Bi/c-BN(110) Schottky junction
functional: r2SCAN
interfacial energy γ: 3.20 J m⁻²

amorphous As–S (43 at.% As and 57 at.% S)
functional: r2SCAN+rVV10
remark: a learned potential made the glass
density: 3.121 g/cm³
modulus of elasticity: 14.521 GPa
mean coordination number ⟨r⟩: 2.427
average nearest-neighbor bond length: 2.294 angstrom
ΔE_form: -0.064 eV atom⁻¹

HgCdTe2 (mercury cadmium telluride) (space group Pmn2_1)
functional: GW (G0W0 from r2SCAN)
computed smallest direct gap: 0.67 eV
VBM quasiparticle weight Z: 0.72
quasiparticle residue at the bottom of the conduction band: 0.74
computed SOC-corrected band gap: 0.44 eV
computed smallest direct gap including spin–orbit coupling (SOC): 0.44 eV

Cu4VO4 (copper vanadium oxide) (space group Immm)
functional: r2SCAN+U
net spin moment: 0.00 μB per atom